At the PBEsol level, iron monoaluminide (FeAl) [#221] shows a cell volume (Z = 1) of 23.05 Å³.

At the AM05+SOC level, zirconium monosulfide (ZrS) [#129] shows a cell volume of 69.08 Å³ and a number of atoms in the cell of 4.

According to PET-MAD-S 1.6 (machine-learned potential), BaZn2AlGe [#44] has a unit cell volume (Z = 2) of 217.4 Å³.

At the r2SCAN level, Y3Zn8 [#71] shows a cell volume V of 417.1 Å³, a number of atoms in the cell of 22 and a volume per atom of 18.96 Å³.

At the r2SCAN+D4 level, Fe3VSeS3 [Cc] shows a cell volume of 493.8 Å³ and a number of formula units Z of 4.

According to vdW-DF2, MoW3Pt4 [#42] has a unit cell volume of 536.2 Å³, a number of atoms in the cell of 32 and a volume per atom of 16.76 Å³.

At the PET-MAD-S 1.6 (machine-learned potential) level, SnCdGe2N4 [#8] shows a unit cell volume of 217.3 Å³ and a number of atoms in the cell of 16.

At the PBEsol level, Sr2AuSb [#139] shows a cell volume V of 234.8 Å³, a number of formula units Z of 2 and a volume per atom of 29.35 Å³.

According to r2SCAN, CaCo2MnO6 [Cmcm] has a cell volume V (Z = 4) of 448.4 Å³.

At the r2SCAN level, cubic strontium titanium trioxide shows a unit cell volume of 59.60 Å³ and a number of formula units Z of 1.

According to PBEsol, Li2CuSb [Fm-3m] has a unit cell volume of 244.1 Å³ and a number of formula units Z of 4.

According to r2SCAN+rVV10, Cr3Mn3Zn2C2 [#115] (remark: doubtful) has a volume of the unit cell (10 atoms) of 123.0 Å³.